DFT results

Formula  Space group  Case  Functional  Remark  Result
titanium sulfide TiS3  P21/m  F on the S site, 2e position (0.74, 0.25, 0.45), grown under conditions most conducive to this defect  r2SCAN+rVV10 with HSE06 band edges  further charges may be stable  defect formation energy E^f for a mid-gap Fermi level 0.79 eV
Y-Pd-Zn compound YPd2Zn4  P42/mnm  -  r2SCAN  -  ε_2^inter(3 eV) 12; ε_2^inter(5 eV) 5.5
RbSbF6  R-3  -  r2SCAN  -  mean onsite force constant of the rubidium atoms 29 N/m; mean onsite force constant of the antimony atoms 827 N/m; mean onsite force constant of the fluorine atoms 158 N/m
barium manganese fluoride BaMn2F6  P-31m  -  r2SCAN+U  -  effective mass of electrons 0.54 m₀
La-Pt-In compound La2PtIn  Cmcm  -  r2SCAN  -  wavelength of the reflectance dip 400 nm; reflectivity at the dip wavelength 34 %
Sc-Hf-Ti compound ScHfTi  Cmcm  -  r2SCAN  -  ω_p 2.73 eV; v_F,rms 2.61 ×10⁵ m/s; interconnect figure of merit ρλ 18.4 ×10⁻¹⁶ Ω m²; min. plasma freq. 2.42 eV; largest principal plasma frequency 3.23 eV; resistivity–mean free path product along the best axis 13.3 ×10⁻¹⁶ Ω m²
Ca-Zn-Al compound CaZn2Al3  P6/mmm  -  r2SCAN  -  ε_2^inter(0.5 eV) 69; ε_2^inter(0.75 eV) 57; ε_2^inter(1 eV) 36; ε_2^inter(1.25 eV) 25; ε_2^inter(1.5 eV) 28; ε_2^inter(2 eV) 28
Y-Ag-In compound Y2AgIn3  P3m1  -  r2SCAN  -  cell volume per atom 25 Å³ per atom
C14H6AgN7O3  Cm  -  r2SCAN+rVV10 shifted to the HSE06 gap  -  photon energy at which the direct absorption coefficient reaches 1 μm⁻¹ 3.23 eV; calculated absorption edge offset above E_g 0.42 eV; photon energy at which the direct absorption coefficient reaches 10 μm⁻¹ 3.32 eV; α at 589 nm (direct transitions only) 0.00 per μm; theoretical maximum power conversion efficiency of a 0.5 μm thick solar cell from direct absorption 2.8 %
CrSBr(001)/rhombohedral Al2O3(01-12) heterojunction  -  -  r2SCAN+rVV10 with HSE06 band edges  -  VBM of CrSBr relative to Al2O3 0.820 eV; CBM of CrSBr relative to Al2O3 -5.64 eV
sodium neodymium thulium selenide Na3NdTm2Se6  C2/m  -  r2SCAN+rVV10  4f levels left out  energy above the ground-state hull 6 meV per atom; ρ 5.63 g/cc
Nb-Mo compound Nb7Mo  P4/mmm  biaxial ε_∥ = +1.5%, (110) plane  vdW-DF-C09  -  calculated band gap 0.0 eV